Within r2SCAN + spin-orbit coupling, holes in C$_{16}$H$_{16}$N$_{2}$O$_{10}$Zn [P1, triclinic] (remark: The holes are so heavy that they may hop rather than move in bands, which the calculation assumes) is found to have an absolute Seebeck coefficient S(T = 300 K) at doping level N = 1e+18 cm⁻³ of 742 μV K⁻¹, an absolute Seebeck coefficient S(T = 300 K) at doping level N = 1e+19 cm⁻³ of 543 μV K⁻¹, an absolute Seebeck coefficient S(T = 300 K) at doping level N = 1e+20 cm⁻³ of 345 μV K⁻¹ and an absolute Seebeck coefficient S(T = 300 K) at doping level N = 1e+21 cm⁻³ of 144 μV K⁻¹.

Holes in HgZnTe2 [Pmn21] was studied in HSE06 + spin-orbit coupling, where its absolute Seebeck coefficient S(T = 300 K) at doping level N = 1e+18 cm⁻³ equals 349 μV K⁻¹, its absolute Seebeck coefficient S(T = 300 K) at doping level N = 1e+19 cm⁻³ equals 176 μV K⁻¹, its absolute Seebeck coefficient S(T = 300 K) at doping level N = 1e+20 cm⁻³ equals 72 μV K⁻¹ and its absolute Seebeck coefficient S(T = 300 K) at doping level N = 1e+21 cm⁻³ equals 27 μV K⁻¹.

Within r2SCAN + spin-orbit coupling, electron transport in Cu1 Pr1 Sn1 [P6$_{3}$/mmc, hexagonal] (remark: The undoped crystal's own electrons and holes change the coefficient by 10 μV/K or more up to 10²¹ per cm³ at 300 K, up to 10²¹ at 600 K and up to 10²¹ at 900 K, and the second set's often at heavier doping and lower temperature too. Those values hang on the overlap, and on giving electrons and holes the same relaxation time. r2SCAN can close a real gap. In the DFT code and without spin-orbit coupling, HSE06 gives these bands no gap) is found to have an absolute Seebeck coefficient S(T = 300 K) at doping level N = 1e+18 cm⁻³ of -6 μV K⁻¹, an absolute Seebeck coefficient S(T = 300 K) at doping level N = 1e+19 cm⁻³ of -6 μV K⁻¹, an absolute Seebeck coefficient S(T = 300 K) at doping level N = 1e+20 cm⁻³ of -6 μV K⁻¹ and an absolute Seebeck coefficient S(T = 300 K) at doping level N = 1e+21 cm⁻³ of -8 μV K⁻¹.

Holes in cotunnite-type CaH$_{2}$ [Pnma, orthorhombic] was studied in r2SCAN + spin-orbit coupling, where its absolute Seebeck coefficient S(T = 300 K) at doping level N = 1e+18 cm⁻³ equals 647 μV K⁻¹, its absolute Seebeck coefficient S(T = 300 K) at doping level N = 1e+19 cm⁻³ equals 449 μV K⁻¹, its absolute Seebeck coefficient S(T = 300 K) at doping level N = 1e+20 cm⁻³ equals 258 μV K⁻¹ and its absolute Seebeck coefficient S(T = 300 K) at doping level N = 1e+21 cm⁻³ equals 97 μV K⁻¹.